DFT results

According to MACE-MPA-0 (machine-learned potential), orthorhombic Sc2ZrAs2S2 in Pmmm, No. 47 has a unit cell volume of 149.7 Å³ and a number of atoms in the cell of 7.

According to DFT (r2SCAN), orthorhombic Ta2NbPt3 in Pmma, No. 51 has a unit cell volume of 193.9 Å³ and a number of atoms in the cell of 12.

At the PBEsol+U level, monoclinic OsFeP4 in P2/m, No. 10 shows a unit cell volume (6 atoms) of 80.93 Å³.

At the DFT (r2SCAN) level, tetragonal Sr5MnBi3O in P4/nmm, No. 129 shows a unit cell volume of 618.6 Å³ and a number of formula units Z of 2.